{"formula": "CuBeO2", "sg": "P42/mmc", "xc": "r²SCAN+U", "magnetic moment per formula unit [μB]": 0.00}
{"formula": "RuFeY", "sg": "No. 74", "xc": "DFT-r2SCAN", "magnetic moment per formula unit [μB]": 2.72}
{"formula": "D019 Co₃W", "xc": "DFT (LDA)", "remark": "other calculations of this phase find no net moment", "magnetic moment per formula unit [μB]": 0.60}
{"formula": "Al₃Pd₂Ru₂Sc", "sg": "No. 115", "xc": "DFT-r2SCAN", "magnetic moment per formula unit [μB]": 0.00}
{"formula": "VHfS₄", "sg": "No. 164", "xc": "rVV10", "remark": "another spin order may be lower", "magnetic moment per formula unit [μB]": 1.01}
{"formula": "PuPb₂AgO₆", "sg": "No. 146", "xc": "DFT-r2SCAN", "magnetic moment per formula unit [μB]": 0.00}
{"formula": "Zn₄KP₃", "sg": "No. 166", "xc": "DFT-r2SCAN", "magnetic moment per formula unit [μB]": 0.00}
{"formula": "Np2H2TeS", "sg": "P-3m1", "xc": "DFT-r2SCAN", "magnetic moment per formula unit [μB]": 0.00}